{"compound": "SnO(SeO3)", "space_group": "Ima2", "method": "r²SCAN", "rms displacement at 298 K (Sn, a) [Å]": 0.070, "rms displacement at 298 K (Sn, b) [Å]": 0.083, "rms displacement at 298 K (Sn, c) [Å]": 0.071, "rms displacement at 298 K (Se, a) [Å]": 0.088, "rms displacement at 298 K (Se, b) [Å]": 0.082, "rms displacement at 298 K (Se, c) [Å]": 0.088}
{"compound": "BaSn₂S₅", "space_group": "Pccn, no. 56", "method": "r2SCAN+rVV10", "rms displacement at 298 K (Ba, a) [Å]": 0.117, "rms displacement at 298 K (Ba, b) [Å]": 0.115, "rms displacement at 298 K (Ba, c) [Å]": 0.116, "rms displacement at 298 K (Sn, a) [Å]": 0.089, "rms displacement at 298 K (Sn, b) [Å]": 0.099, "rms displacement at 298 K (Sn, c) [Å]": 0.119}
{"compound": "BaMnSe₂", "space_group": "P2₁/c, no. 14", "method": "r2SCAN+rVV10", "rms displacement at 298 K (Se, a) [Å]": 0.113, "rms displacement at 298 K (Se, b) [Å]": 0.106, "rms displacement at 298 K (Se, c) [Å]": 0.127}
{"compound": "SrYAgTe₂S", "space_group": "Cmcm, no. 63", "method": "r2SCAN+rVV10", "rms displacement at 298 K (Ag, a) [Å]": 0.130, "rms displacement at 298 K (Ag, b) [Å]": 0.120, "rms displacement at 298 K (Ag, c) [Å]": 0.119, "rms displacement at 298 K (Sr, a) [Å]": 0.106, "rms displacement at 298 K (Sr, b) [Å]": 0.112, "rms displacement at 298 K (Sr, c) [Å]": 0.112}
{"compound": "Ba₂TmInSe₅", "space_group": "Cmc2₁, no. 36", "method": "r2SCAN+rVV10", "rms displacement at 298 K (Ba, a) [Å]": 0.095, "rms displacement at 298 K (Ba, b) [Å]": 0.112, "rms displacement at 298 K (Ba, c) [Å]": 0.113, "rms displacement at 298 K (Tm, a) [Å]": 0.091, "rms displacement at 298 K (Tm, b) [Å]": 0.101, "rms displacement at 298 K (Tm, c) [Å]": 0.099}
{"compound": "Mn₂(HPO₃)F₂", "space_group": "Pnma, no. 62", "method": "r2SCAN+U", "rms displacement at 298 K (F, a) [Å]": 0.090, "rms displacement at 298 K (F, b) [Å]": 0.135, "rms displacement at 298 K (F, c) [Å]": 0.108}
{"compound": "BaSrMgP₂", "space_group": "Cmc2₁, no. 36", "method": "r2SCAN+rVV10", "rms displacement at 298 K (Ba, a) [Å]": 0.101, "rms displacement at 298 K (Ba, b) [Å]": 0.100, "rms displacement at 298 K (Ba, c) [Å]": 0.124, "rms displacement at 298 K (Sr, a) [Å]": 0.093, "rms displacement at 298 K (Sr, b) [Å]": 0.109, "rms displacement at 298 K (Sr, c) [Å]": 0.089}
{"compound": "PbCdOCl2", "space_group": "P21/c", "method": "r²SCAN", "rms displacement at 298 K (O, a) [Å]": 0.124, "rms displacement at 298 K (O, b) [Å]": 0.125, "rms displacement at 298 K (O, c) [Å]": 0.106, "rms displacement at 298 K (Cl, a) [Å]": 0.147, "rms displacement at 298 K (Cl, b) [Å]": 0.155, "rms displacement at 298 K (Cl, c) [Å]": 0.149}
{"compound": "RbAgO", "space_group": "I4/mmm, no. 139", "method": "r²SCAN", "rms displacement at 298 K (Rb, c) [Å]": 0.134, "rms displacement at 298 K (Rb, perpendicular to c) [Å]": 0.142, "rms displacement at 298 K (Ag, c) [Å]": 0.142, "rms displacement at 298 K (Ag, perpendicular to c) [Å]": 0.125, "rms displacement at 298 K (O, c) [Å]": 0.153, "rms displacement at 298 K (O, perpendicular to c) [Å]": 0.126}
{"compound": "Sr2YRuO6", "space_group": "P21/c", "method": "r²SCAN", "rms displacement at 298 K (Sr, a) [Å]": 0.087, "rms displacement at 298 K (Sr, b) [Å]": 0.089, "rms displacement at 298 K (Sr, c) [Å]": 0.088, "rms displacement at 298 K (Y, a) [Å]": 0.062, "rms displacement at 298 K (Y, b) [Å]": 0.062, "rms displacement at 298 K (Y, c) [Å]": 0.064}
{"compound": "BaSm2PdO5", "space_group": "P4/mbm", "method": "r²SCAN", "rms displacement at 298 K (Ba, c) [Å]": 0.094, "rms displacement at 298 K (Ba, perpendicular to c) [Å]": 0.086, "rms displacement at 298 K (Sm, c) [Å]": 0.068, "rms displacement at 298 K (Sm, perpendicular to c) [Å]": 0.063, "rms displacement at 298 K (Pd, c) [Å]": 0.052, "rms displacement at 298 K (Pd, perpendicular to c) [Å]": 0.063}
{"compound": "LiTbO2", "space_group": "Pnma", "method": "r²SCAN", "rms displacement at 298 K (Li, a) [Å]": 0.106, "rms displacement at 298 K (Li, b) [Å]": 0.144, "rms displacement at 298 K (Li, c) [Å]": 0.093, "rms displacement at 298 K (Tb, a) [Å]": 0.066, "rms displacement at 298 K (Tb, b) [Å]": 0.062, "rms displacement at 298 K (Tb, c) [Å]": 0.073}
{"compound": "Zr₂S", "space_group": "Pnnm, no. 58", "method": "r²SCAN", "rms displacement at 298 K (Zr, a) [Å]": 0.065, "rms displacement at 298 K (Zr, b) [Å]": 0.066, "rms displacement at 298 K (Zr, c) [Å]": 0.065, "rms displacement at 298 K (S, a) [Å]": 0.070, "rms displacement at 298 K (S, b) [Å]": 0.074, "rms displacement at 298 K (S, c) [Å]": 0.068}
{"compound": "Li₆PS₅I", "space_group": "Cc, no. 9", "method": "r²SCAN", "rms displacement at 298 K (Li, a) [Å]": 0.175, "rms displacement at 298 K (Li, b) [Å]": 0.179, "rms displacement at 298 K (Li, c) [Å]": 0.174, "rms displacement at 298 K (P, a) [Å]": 0.104, "rms displacement at 298 K (P, b) [Å]": 0.105, "rms displacement at 298 K (P, c) [Å]": 0.106}
{"compound": "n = 3 Ruddlesden-Popper Ca₄Ti₃O₁₀", "method": "r²SCAN", "rms displacement at 298 K (O, a) [Å]": 0.081, "rms displacement at 298 K (O, b) [Å]": 0.084, "rms displacement at 298 K (O, c) [Å]": 0.080}
{"compound": "SrRhF₆", "space_group": "P1̄, no. 2", "method": "r²SCAN", "rms displacement at 298 K (F, a) [Å]": 0.116, "rms displacement at 298 K (F, b) [Å]": 0.121, "rms displacement at 298 K (F, c) [Å]": 0.122}
{"compound": "Ag₂HgGeTe₃Se", "space_group": "Cm, no. 8", "method": "r2SCAN+rVV10", "rms displacement at 298 K (Se, a) [Å]": 0.123, "rms displacement at 298 K (Se, b) [Å]": 0.154}
{"compound": "cobalt sesquioxide (Co₂O₃)", "space_group": "Pbca, no. 61", "method": "r2SCAN+U", "rms displacement at 298 K (Co, a) [Å]": 0.043, "rms displacement at 298 K (Co, b) [Å]": 0.044, "rms displacement at 298 K (Co, c) [Å]": 0.044, "rms displacement at 298 K (O, a) [Å]": 0.054, "rms displacement at 298 K (O, b) [Å]": 0.055, "rms displacement at 298 K (O, c) [Å]": 0.055}
{"compound": "Sr₂P₂Se₆", "space_group": "P2₁/c, no. 14", "method": "r2SCAN+rVV10", "rms displacement at 298 K (Se, a) [Å]": 0.121, "rms displacement at 298 K (Se, b) [Å]": 0.122, "rms displacement at 298 K (Se, c) [Å]": 0.115}
{"compound": "Rb₂ZnGeSe₄", "space_group": "I4̄2m, no. 121", "method": "r2SCAN+rVV10", "rms displacement at 298 K (Rb, c) [Å]": 0.111, "rms displacement at 298 K (Rb, perpendicular to c) [Å]": 0.147, "rms displacement at 298 K (Zn, c) [Å]": 0.102, "rms displacement at 298 K (Zn, perpendicular to c) [Å]": 0.140, "rms displacement at 298 K (Ge, c) [Å]": 0.095, "rms displacement at 298 K (Ge, perpendicular to c) [Å]": 0.113}
{"compound": "K₄PbO₄", "space_group": "P1̄, no. 2", "method": "r²SCAN", "rms displacement at 298 K (K, a) [Å]": 0.137, "rms displacement at 298 K (K, b) [Å]": 0.143, "rms displacement at 298 K (K, c) [Å]": 0.146, "rms displacement at 298 K (Pb, a) [Å]": 0.099, "rms displacement at 298 K (Pb, b) [Å]": 0.103, "rms displacement at 298 K (Pb, c) [Å]": 0.109}
{"compound": "Ru4Si3", "space_group": "Pnma", "method": "r²SCAN", "rms displacement at 298 K (Ru, a) [Å]": 0.060, "rms displacement at 298 K (Ru, b) [Å]": 0.061, "rms displacement at 298 K (Ru, c) [Å]": 0.059, "rms displacement at 298 K (Si, a) [Å]": 0.080, "rms displacement at 298 K (Si, b) [Å]": 0.063, "rms displacement at 298 K (Si, c) [Å]": 0.074}
{"compound": "MgZnS2", "space_group": "P3m1", "method": "r²SCAN", "rms displacement at 298 K (Mg, c) [Å]": 0.111, "rms displacement at 298 K (Mg, perpendicular to c) [Å]": 0.108, "rms displacement at 298 K (Zn, c) [Å]": 0.108, "rms displacement at 298 K (Zn, perpendicular to c) [Å]": 0.109, "rms displacement at 298 K (S, c) [Å]": 0.098, "rms displacement at 298 K (S, perpendicular to c) [Å]": 0.099}
{"compound": "orthorhombic yttrium monoaluminate", "method": "r²SCAN", "rms displacement at 298 K (O, a) [Å]": 0.067, "rms displacement at 298 K (O, b) [Å]": 0.066, "rms displacement at 298 K (O, c) [Å]": 0.066}